According to GGA-PBEsol, ordered Ca$_{0.5}$Sr$_{0.5}$ZrO$_3$ (P4/mmm, No. 123) has a unit cell volume (10 atoms) of 139.6 Å³.

At the r²SCAN level, MoBi$_7$Si$_8$O$_{28}$ (P1, No. 1) shows a conventional cell volume (44 atoms) of 583.9 Å³.

At the GGA-PBE level, SiSn (P3m1, No. 156) shows a unit cell volume of 167.4 Å³ and a number of formula units Z of 3.

At the vdW-DF2 level, ordered Sc$_2$Se$_{0.5}$S$_{2.5}$ (Pm, No. 6) shows a volume of the conventional unit cell (10 atoms) of 237.6 Å³ and a volume per atom of 23.76 Å³.

At the r2SCAN+rVV10 level, GeSn2ZnO4 (P4/nmm) shows a volume of the conventional unit cell of 239.2 Å³ and a number of formula units Z of 2.

At the HSE06+D3(BJ) level, carbon diselenide (CSe$_2$) (R$\bar{3}$c, No. 167) shows a unit cell volume (hexagonal axes) of 2043 Å³, a number of atoms in the cell of 72 and a volume per atom of 28.37 Å³.

According to r²SCAN, AcPdCu4 (Cmmm) has a unit cell volume (Z = 2) of 199.1 Å³.

At the GGA-PBE level, BaSrBi2Sb2 (Cm) shows a conventional cell volume of 449.6 Å³ and a number of atoms in the cell of 12.